crystal, symmetry, case, theory, result
monoclinic AsBe2Ge2P3, C2, cadmium interstitial (Cd_i), the study of a defect in DD-RSH-CAM (with r2SCAN's lattice and size correction), DD-RSH-CAM donor ionization energy 0.97 eV; DD-RSH-CAM energy separation between the deepest defect level and the nearer of the VBM and CBM 0.58 eV
trigonal Mg3SSe2, P-3m1, lithium atom occupying a magnesium lattice site (LiMg), the study of a defect in DD-RSH-CAM (in r2SCAN+rVV10's lattice), DD-RSH-CAM donor ionization energy 2.77 eV; defect acceptor level above the VBM (DD-RSH-CAM) 0.51 eV; DD-RSH-CAM energy separation between the deepest defect level and the nearer of the VBM and CBM 0.51 eV